Simulation summary

## Ca4SbNTe (Cmcm)
r2SCAN+rVV10 results
elastic constant C44: 25.6 GPa
elastic constant C55: 46.8 GPa
elastic constant C66: 25.3 GPa

## Sb3 Zr5 (P6₃/mcm, hexagonal)
r²SCAN results
remark: elastically unstable
elastic constant C11: 137 GPa
elastic constant C12: 113 GPa
elastic constant C13: 51.9 GPa
elastic constant C33: 224 GPa
elastic constant C44: -17.1 GPa

## Ga3 Ir1 Ru2 (P4/mmm, tetragonal)
r²SCAN results
elastic constant C11: 363 GPa
elastic constant C12: 174 GPa
elastic constant C13: 170 GPa
elastic constant C33: 362 GPa
elastic constant C44: 109 GPa
elastic constant C66: 117 GPa

## Li2ZnSnS4 (Pc)
r²SCAN results
elastic constant C46: -0.5 GPa

## Ca3 Cu3 Zn1 (C2/m, monoclinic)
r²SCAN results
elastic constant C44: 20.6 GPa
elastic constant C55: 22.3 GPa
elastic constant C66: 25.7 GPa
elastic constant C15: -1.9 GPa
elastic constant C25: 3.7 GPa
elastic constant C35: 1.4 GPa

## Ba3 Mg2 Zn4 (C2/m, monoclinic)
r²SCAN results
elastic constant C11: 46.8 GPa
elastic constant C12: 10.5 GPa
elastic constant C13: 19.6 GPa
elastic constant C22: 59.7 GPa
elastic constant C23: 15.4 GPa
elastic constant C33: 38.4 GPa

## Si7 Y4 (C2/m, monoclinic)
r²SCAN results
elastic constant C46: 5.0 GPa

## Ga3 La4 Pd1 (Pmm2, orthorhombic)
r²SCAN results
elastic constant C44: 10.9 GPa
elastic constant C55: 12.3 GPa
elastic constant C66: 33.5 GPa